When C$_{12}$H$_{12}$N$_2$Te$_2$ [P-1] is calculated with r2SCAN+rVV10, the electron effective mass is 1.60 m0. We ran r2SCAN meta-GGA on Ca2AuGa [P21/m] and found that its density of states at the Fermi level with spin-orbit coupling is 0.74 per eV per atom. When FeAlF$_6$ [R-3] is calculated with r2SCAN+U, the formation energy per atom is -3.25 eV atom⁻¹. We ran r2SCAN meta-GGA on Y$_2$PdIn$_8$ [P4/mmm] and found that its formation energy per atom is -0.52 eV atom⁻¹. When Mn$_2$CoAl$_3$ [P4/mmm] is calculated with DFT-LDA, the electronic density of states near the Fermi level (within about 0.4 eV) is 0.524 states/eV per atom, the spin polarization around the Fermi energy is -29.38 % and the max. atomic spin moment m$_s$ is 2.473 μB. When the (0001) facet of Cs$_6$HgTl$_6$Ge$_6$ [R-3] is calculated with GGA-PBEsol (remark: perhaps lowered by a distortion), the specific surface energy is 0.18 J m-2. When electrons in Sr3Ga3Ge2NbO14 [P321] is calculated with HSE06 + SOC, the peak τ-scaled power factor σS²/τ at 300 K is 6.0 ×10¹⁰ W/(m K² s), the peak τ-scaled power factor σS²/τ at 600 K is 14 ×10¹⁰ W/(m K² s) and the peak τ-scaled power factor σS²/τ at 900 K is 18 ×10¹⁰ W/(m K² s). We ran r2SCAN meta-GGA on the (100) facet of Pb$_7$S$_2$Se$_2$Te$_3$ [P-1] (t$_{film}$ = 8.9 Å) and found that its specific surface energy is 0.37 J m-2. We ran r2SCAN + SOC on n-type carriers in TiAl3-type NbGa$_3$ (remark: The undoped crystal's own electrons and holes change the coefficient by 10 μV/K or more up to 10²¹ per cm³ at 300 K, up to 10²¹ at 600 K and up to 10²¹ at 900 K, and the second set's often at heavier doping and lower temperature too. Those values, of which some even have their sign reversed, hang on the overlap, and on giving electrons and holes the same relaxation time. HSE06 gives these bands no gap) and found that its peak τ-scaled power factor σS²/τ at 300 K is 0.23 ×10¹⁰ W/(m K² s), its peak τ-scaled power factor σS²/τ at 600 K is 0.60 ×10¹⁰ W/(m K² s) and its peak τ-scaled power factor σS²/τ at 900 K is 2.9 ×10¹⁰ W/(m K² s). We ran HSE06 hybrid DFT on CsBa$_2$Fe$_2$F$_{11}$ [I4/mmm] and found that its calculated direct gap E$_g$^dir is 5.15 eV. When La$_4$AgSe$_2$S [P2/m] is calculated with r2SCAN+rVV10, the elastic constant C$_{44}$ is 43.9 GPa, the elastic constant C$_{55}$ is 40.0 GPa, the elastic constant C$_{66}$ is 32.5 GPa, the elastic constant C$_{15}$ is -15.9 GPa, the elastic constant C$_{25}$ is 19.2 GPa and the elastic constant C$_{35}$ is 0.6 GPa. We ran r2SCAN meta-GGA on LiTiO(PO$_4$) [Pnma] and found that its r.m.s. amplitude of vibration of lithium parallel to the a axis at 298 K is 0.149 angstrom, its b-axis RMS displacement of Li at 298 K is 0.132 angstrom, its 298 K rms displacement ⟨u_c²⟩^(1/2) of lithium atoms is 0.117 angstrom, its r.m.s. amplitude of vibration of titanium parallel to the a axis at 298 K is 0.064 angstrom, its b-axis RMS displacement of Ti at 298 K is 0.062 angstrom and its 298 K rms displacement ⟨u_c²⟩^(1/2) of titanium atoms is 0.066 angstrom. We ran r2SCAN+U on NiAlAtO$_6$ [P4$_2$nm] and found that its ab-plane effective electron mass is 0.34 m0 and its electron effective mass m$_e$* along the c direction is 0.31 m0. When Cu$_3$Sc$_4$Te$_8$ [Imm2] is calculated with r2SCAN+rVV10, the density of states at the Fermi level with spin-orbit coupling is 0.20 per eV per atom. When Na$_2$BaSrB$_2$O$_6$ [Cm] ((100) biaxial strain, ε = +1%) is calculated with r2SCAN meta-GGA, the electron effective mass is 0.54 m0. When the (110) surface of LaPd2GeSb [P4/nmm] (6.7 Å film) is calculated with r2SCAN meta-GGA, the calculated E$_g$ is 0.00 eV. We ran r2SCAN + SOC on P-AuBr and found that its electrical conductivity per relaxation time σ/τ of the undoped material at 900 K is 0.00026 ×10¹⁸ per Ω m s. We ran HSE06 hybrid DFT on Hf5In3 [Cmmm] and found that its formation energy per atom is -0.15 eV atom⁻¹. When the (010) facet of BaGa$_2$O$_3$S [Imm2] (Ba$_2$S$_2$ termination above 2 O, from the bulk band edges) is calculated with r2SCAN meta-GGA, the surface ionisation energy is 5.68 eV. We ran HSE06 hybrid DFT on TiNiAl [P63/mmc] and found that its average volume per atom is 13.6 Å³/atom. We ran r2SCAN meta-GGA on Hg$_3$Se$_2$Te [C2] and found that its frequency of the lowest Γ-point optical mode (negative values denote imaginary frequencies) is 27.21 cm^-1. When a neutral Mg vacancy (next to 4 Ag and 10 Mg) in Mg6Ag2Ga [P-3m1] (36-atom cell, from the pure elements) is calculated with OFR2 (remark: doubtful: it includes the strain energy of another functional's geometry), the E$_f$ is 0.32 eV. We ran r2SCAN meta-GGA on SrRh$_4$Sn$_2$ [P4$_2$/mnm] and found that its ħω_p is 3.24 eV, its RMS Fermi velocity is 4.27 ×10⁵ m/s, its ρ$_0$ × λ is 21.2 ×10⁻¹⁶ Ω m², its smallest intraband plasma frequency is 2.92 eV, its largest principal value of ω$_p$ is 3.81 eV and its resistivity–mean free path product along the best axis is 16.0 ×10⁻¹⁶ Ω m². When 2H-BaCoO$_3$ [P6$_3$/mmc] is calculated with r2SCAN+U (remark: has imaginary modes), the most negative vibrational frequency of the lattice is -213 cm^-1, the phonon cutoff frequency is 682 cm^-1 and the highest Γ-point LO phonon wavenumber is 675 cm^-1.